DFT results

DFT-HSE06 run on Ru3Cu2Ag [P3m1], on the lattice of Ru3Ir2Ag finished: magnetic moment per atom = 0.4 μ_B/atom
r²SCAN with HSE06's shift run on amorphous B₆₀C₁₇N₁₅H₈ (at.%, density 2.468 g/cm³) (remark: a learned potential made the glass; this method failed a lab check: refractive index) finished: refractive index n at λ = 633 nm = 2.836
DFT-r2SCAN run on ordered BeSiAs₀.₅P₁.₅ [C2] finished: ΔEf = -0.4 eV/atom
DFT-r2SCAN run on Al₃Zn₃CuPd₂ [P6̄2m] finished: closest Cu–Zn contact distance = 2.48 Å, closest Pd–Zn contact distance = 2.60 Å, closest Cu–Al contact distance = 2.67 Å
DD-r²SCANH with spin-orbit coupling run on K2NiF4-type SnBa₂O₄ finished: computed band-gap energy = 5.5 eV
r²SCAN+rVV10 run on lucabindiite (KAs₄O₆Cl) finished: avg. on-site spring constant k of K = 21 N/m, avg. on-site spring constant k of As = 383 N/m, avg. on-site spring constant k of O = 247 N/m, avg. on-site spring constant k of Cl = 16 N/m
DFT-HSE06 run on BaMnAs [P4/nmm], on the lattice of BaMnP finished: average DOS within approximately ±0.2 eV of the Fermi level = 0.189 states/eV per atom, spin polarization ratio near the Fermi energy = -6.89 %, maximum site-projected spin moment = 4.211 μB
DFT-r2SCAN run on Al₉Pt₃Sc₂ [C2/c] finished: Sc 3d orbital occupancy per atom = 2.1, centroid of the occupied Sc 3d PDOS (EF = 0) = -2.36 eV, Pt 5d orbital occupancy per atom = 9.0, centroid of the occupied Pt 5d PDOS (EF = 0) = -5.46 eV, Al 3p orbital occupancy per atom = 2.2, centroid of the occupied Al 3p PDOS (EF = 0) = -4.70 eV